Computed values

r²SCAN run on Y3GeS6 (space group Cmc21, #36) finished: nearest neighbours (Ge–S) = 2.32 Å, nearest neighbours (Y–S) = 2.68 Å